First-principles data

| crystal | space group | functional | result |
|---|---|---|---|
| Al3Au4Ca | P4/mmm | LDA | D(E) averaged from about 0.2 eV below to about 0.2 eV above E_F 0.341 states/eV per atom |
| F6GaInSn | P3m1 | r2SCAN+rVV10 shifted to the HSE06 gap | refractive index extrapolated to infinite wavelength 1.80; ε_∞ 3.23; optical constant n at 589 nm 1.85; long-wavelength refractive-index anisotropy 0.046; birefringence at a wavelength of 589 nm 0.055; reciprocal dispersive power 19 |
| SrAg3Au | Cmcm | r2SCAN | Sr-site V_zz 3.38 ×10²¹ V/m²; asymmetry parameter of the electric field gradient at Sr 0.00; magnitude of e²qQ/h at the Sr site 24.9 MHz; highest NQR transition frequency for Sr 4.15 MHz |
| MoRhRu5W | Amm2 | PBEsol | lowest Γ-point phonon frequency excluding acoustic modes (imaginary reported as negative) 115.3 cm⁻¹; electron-phonon coupling constant λ 0.407; electron MFP at 300 K 6.812 nm |